Compound; Space group; System; Functional; Result
Sm2OS2; P21/c; at 300 K; r²SCAN; "phonon thermal conductivity (κ_ph) 3.5 W/m-K; isotope-pure lattice thermal conductivity (LTC) 3.6 W/m-K; lattice thermal conductivity at a grain size of 100 nm 2.4 W/m-K; thermal diffusivity α (lattice only) 2.0 mm²/s; C_V 1.80 MJ/(m³ K); specific-heat-weighted anharmonic phonon linewidth in percent of frequency 1.6"
Sr2PtZn3; Fmmm; (100) surface; r²SCAN; surface energy σ 0.8 J/m2